According to r2SCAN meta-GGA, monoclinic CeLaLi2S4 [P2/m] has a density of states effective mass for electrons of 0.81 m_e, an effective density of states for electrons at room temperature of 1.8e+19 cm^-3, an energy separation to the next conduction band of the same spin of 0.02 eV, an energy separation to the opposite-spin conduction band minimum of 0.11 eV, a hole effective mass m_h* of 44 m_e and a m_h* (DOS) of 15 m_e.
According to r2SCAN meta-GGA, rhombohedral Nd4Si3S12 [R3c] (at 600 K) has a lattice thermal conductivity of 0.44 W/m-K, an isotopically pure lattice thermal conductivity of 0.44 W/m-K, a phonon thermal conductivity for a grain size of 100 nm of 0.43 W/m-K, a lattice contribution to the thermal diffusivity of 0.24 mm²/s, an isochoric volumetric heat capacity of 1.79 MJ/(m³ K) and a C_v-weighted anharmonic phonon linewidth as % of frequency of 7.5.
According to r2SCAN meta-GGA, a neutral vacancy on the sulfur sublattice in trigonal Hf3ScC2S2 [P3m1] (site 1a at 0 0 0.65, S-rich) has an unrelaxed formation energy E_f of 4.52 eV and a total magnetic moment change ΔM of 0.0 Bohr magnetons.
At the PET-OMat-S (machine-learned potential) level, tetragonal AgPtY2 [P4/mmm] shows a lowest Γ-point phonon frequency excluding acoustic modes (imaginary reported as negative) of 68.80 cm^-1.
At the GGA-PBEsol level, monoclinic Ti2HfO6 [C2] shows a V/N of 12.5 Å³ per atom.
At the r2SCAN meta-GGA level, monoclinic Ni2YLa3 [C2/m] shows a V/N of 27.8 Å³ per atom.
According to r2SCAN+rVV10, trigonal PaLiCsCl6 [P-31c] has an E_form of -2.28 eV atom⁻¹.
According to r2SCAN meta-GGA, Sr2Ca5Sn3N2 [Cmmm] has a N quadrupolar coupling magnitude of 0.209 MHz and a highest-frequency N NQR line of 0.191 MHz.
According to HSE06+D3, monoclinic indium(II) selenide [C2/m] (-0.5% biaxial strain in the (100) plane) has a conduction-band effective mass of 0.24 m_e. Measurements on unstrained InSe (phase not stated) find an electron mass of 0.143 m_e.
According to HSE06 hybrid DFT, BaPtH2 [R-3m] has a calculated E_g^dir of 2.170 eV.
At the r2SCAN meta-GGA level, rhombohedral Mn3CrNb2 [R-3m] shows a N(E_F) of 0.84 per eV per atom.
At the r2SCAN+rVV10 level, PdTe2O5 [C2/c] (at 300 K) shows a 50% thermal conductivity accumulation frequency at 100 nm grain size of 56 cm^-1 and a 90% thermal conductivity accumulation frequency at 100 nm grain size of 232 cm^-1.
According to r2SCAN+SOC, NaTl2GdF6 [I4/m] has a spin-only magnetisation of 0.47 T.
According to HSE06+SOC, Nb3TeCl7 [P-3m1] (remark: The electrons are so heavy that they may hop rather than move in bands, which the calculation assumes) has a n_i(900 K) of 1.1e+17 cm^-3.
At the r2SCAN+SOC level, tetragonal Pd2BaP4 [I4/mmm] (remark: The undoped crystal's own electrons and holes change the coefficient by 10 μV/K or more up to 10²¹ per cm³ at 300 K, up to 10²¹ at 600 K and up to 10²¹ at 900 K, and the second set's often at heavier doping and lower temperature too. Those values hang on the overlap, and on giving electrons and holes the same relaxation time. r2SCAN can close a real gap. HSE06 gives these bands no gap) shows an undoped thermopower at room temperature with ∇T along a of 25 μV/K, an undoped thermopower at 600 K with ∇T along a of 36 μV/K, an undoped thermopower at 900 K with ∇T along a of 33 μV/K, a Seebeck tensor component S_cc at room temperature without doping of 15 μV/K, a Seebeck tensor component S_cc at 600 K without doping of 23 μV/K and a Seebeck tensor component S_cc at 900 K without doping of 23 μV/K.
At the r2SCAN+rVV10 level, rhombohedral Bi3AsTe6 [R3m] shows a V/N of 33.2 Å³ per atom.